Simulation summary

At the r2SCAN+U level, KV(SO4)2 [C2/m, monoclinic] shows a volume of 13.8 Å³/atom.
According to r²SCAN, amorphous GeTeSe (atomic ratio Ge:Te:Se = 22:38:40) (remark: a learned potential made the glass) has a static dielectric constant of 13.469.